Calculated properties

## Ni$_2$LaGeP (I4mm, #107)
r2SCAN results
interband ε2 (3 eV): 9.4
interband ε2 (5 eV): 9.7

## C$_{10}$H$_{10}$N$_2$S$_6$Zn (C2/c, #15), C monovacancy, 8f site at (0.05, 0.26, 0.06), in equilibrium with the host's decomposition products
r2SCAN+rVV10 with HSE06 band edges results
remark: further charges may be stable
formation energy with Fermi level in mid gap: 0.46 eV

## SnInAg$_2$S$_4$(110) surface (Pmn2$_1$, #31), terminated by Sn over S
r2SCAN+rVV10 results
surface energy: 0.31 J/m²

## RhSb2 (Pnnm)
r2SCAN results
interband ε2 (0.5 eV): 3.9
interband ε2 (0.75 eV): 4.3
interband ε2 (1 eV): 9.1
interband ε2 (1.25 eV): 13
interband ε2 (1.5 eV): 15
interband ε2 (2 eV): 14

## Mn$_3$GeC(110) surface (Pm-3m, #221), terminated by a half layer of Mn over MnGeC
r2SCAN results
outer atoms move out from slab middle (Mn): -0.35 Å

## Y$_2$GeSi (Amm2, #38)
r2SCAN results
wavelength (dip in reflectance): 560 nm
reflectance (dip in reflectance): 40 %

## Bi$_2$O$_6$S (C2/c, #15), C replacing O, 8f site at (0.09, 0.36, 0.78), most favorable growth conditions for the defect
r2SCAN with HSE06 band edges results
remark: further charges may be stable
formation energy with Fermi level at valence band top (charge +4): -4.10 eV
formation energy with Fermi level at valence band top (charge +2): 0.69 eV
formation energy with Fermi level at valence band top (charge +1): 2.81 eV
formation energy with Fermi level at valence band top (charge 0): 5.22 eV
formation energy with Fermi level at valence band top (charge -1): 7.20 eV
formation energy with Fermi level at valence band top (charge -2): 9.23 eV

## Zn$_3$MgSe$_4$ (P-43m, #215), Sm replacing Zn, at the allowed chemical potentials that minimize its formation energy
r2SCAN with HSE06 band edges results
formation energy with Fermi level at valence band top (charge +1): -0.29 eV
formation energy with Fermi level at valence band top (charge 0): 2.31 eV
formation energy with Fermi level at valence band top (charge -1): 5.57 eV

## In$_{0.1875}$Al$_{0.0625}$Ga$_{0.75}$As/AlAs interface grown on GaAs(001)
HSE06 with spin–orbit coupling results
electron barrier from the first layer into the second: 0.231 eV
hole barrier from the first layer into the second: 0.619 eV
calculated first layer's gap: 1.122 eV
calculated second layer's gap: 1.971 eV

## SnPb$_3$Cl$_8$ (C2, #5)
r2SCAN+rVV10 results
mean Bader basin volume (Pb): 23.3 Å³
mean Bader basin volume (Sn): 22.1 Å³
mean Bader basin volume (Cl): 30.3 Å³

## GaInF$_6$ (P-31c, #163)
r2SCAN results
bulk modulus: 45 GPa

## Y2Rh3Cu (R-3m)
r2SCAN results
mean Bader basin volume (Y): 14.7 Å³
mean Bader basin volume (Rh): 20.0 Å³
mean Bader basin volume (Cu): 13.9 Å³